monoclinic Cu2Mn3O8 (C2/m)
functional: r²SCAN+U
C44: 91.5 GPa
C55: 71.2 GPa
C66: 51.7 GPa
C15: 31.3 GPa
C25: 3.3 GPa
C35: -20.2 GPa

monoclinic Co3Fe3Hf4Mn2 (C2/m)
functional: GGA-PBEsol
remark: without LO-TO splitting
highest Γ-point phonon frequency: 336 cm-1